First-principles data

aluminum gallium phosphide AlGa2P3 (#119), +1% (001) biaxial strain; DFT-PBEsol; hole mass (harmonic mean over directions): 0.273 m_e; energy relative to the unstrained cell: 1.590 meV/atom; mean in-plane stress, positive in tension: 1.323 GPa
TaIr intermetallic (#141); DFT-r2SCAN; spin polarisation of the current, negative for the minority spin: 0.0 %; lowest plasma frequency of any direction: 4.89 eV; highest plasma frequency of any direction: 5.26 eV; resistivity times mean free path: 11.7 10⁻¹⁶ Ω m²; resistivity times mean free path, along the best axis: 11.5 10⁻¹⁶ Ω m²; resistivity times mean free path, along the worst axis: 12.1 10⁻¹⁶ Ω m²
zavaritskite (bismuth oxyfluoride); DFT-HSE06; calculated least direct gap: 4.52 eV; calculated band gap with spin-orbit coupling: 4.06 eV; density: 9.29 g/cm³; energy above competing phases: 7 meV/atom; vs experimental value: band gap 3.64 eV, band gap 3.4 eV, density 9 g/cm³ (zavaritskite, synthetic)
WMoS3Se (Cm), sheet, 2 layers; r2SCAN+D3(BJ); cleavage energy: 0.47 J/m2
LiO6SV (#33); r2SCAN+U; density: 2.89 g/cm³; energy above competing phases: 54 meV/atom
cesium chromium vanadium bromide Cs2CrVBr6 (#139); r2SCAN+U+rVV10; largest atomic moment: 3.58 μB; magnetisation: 0.00 T; lead of parallel spins over the best other order: -20.2 meV per magnetic atom
tricalcium uranate (#14), temperature: 300; Boltzmann equation in r2SCAN; mean lattice thermal conductivity at 300 K by the Boltzmann equation in r2SCAN: 1.70 W/(m K); lattice thermal conductivity in its worst direction at 300 K by the Boltzmann equation in r2SCAN: 1.63 W/(m K); ratio of the best direction's lattice thermal conductivity to the worst's at 300 K by the Boltzmann equation in r2SCAN: 1.12
Cs2RbGa9 intermetallic (#119); DFT-PBE; density: 5.005 g/cm³; mean distance to the nearest neighbour: 2.871 Å; lattice constant a: 6.506 Å; lattice constant c: 15.35 Å; mean distance from Rb to its 16 nearest neighbours: 3.807 Å; mean distance from Cs to its 16 nearest neighbours: 3.840 Å
lutetium oxychloride (#166); r2SCAN+D4; exfoliation energy: 10.0 meV/Å²; exfoliation energy without the dispersion term: 2.2 meV/Å²
rutile tin dioxide (#136), (001) biaxial strain, ε∥ = +2.25%, ε⊥ = 0; DFT-PBEsol; mean electron effective mass: 0.16 m_e; vs experimental value: unstrained SnO2 (P42/mnm): electron mass 0.3 m_e (density-of-states)
zinc beryllium nitride ZnBe2N2 (#137); DFT-HSE06; calculated band gap: 4.24 eV
sodium palladium antimonide Na5PdSb2 (#166); DFT-r2SCAN; density: 3.65 g/cm³; energy above competing phases: 71 meV/atom; cohesive energy: 2.30 eV/atom; states at Fermi level: 0.36 per eV per atom
half-Heusler titanium cobalt antimonide; PET-OMAD-S (machine-learned potential); volume: 16.4 Å³/atom
tetragonal SiS2 (I-42d); DFT-HSE06; calculated least direct gap: 4.15 eV
N4NbSi3 (#221); PET-OMat-S (machine-learned potential); shear modulus (Hill average): 60.16 GPa; Young's modulus (Hill average): 161.5 GPa; elastic constant C11: 305.9 GPa; elastic constant C12: 103.7 GPa; elastic constant C44: 41.90 GPa; Poisson's ratio (Hill average): 0.343
Au2TlPb2Sn intermetallic (#115); DFT-PBEsol; density: 11.83 g/cm³; states at Fermi level: 0.45 per eV per atom